Simulation summary

crystal, space group, method, unit cell volume [Å³], number of atoms in the cell
MnNa2CsS4, "I-42m, No. 121", GGA-PBE, 454.9, 16